Simulation summary

Task: estimate the r2SCAN result for monoclinic BrCl₃Se₂Sr₄ (Cm).
Answer: average nearest-neighbor distance at the 6-coordinate Se site 3.168 Å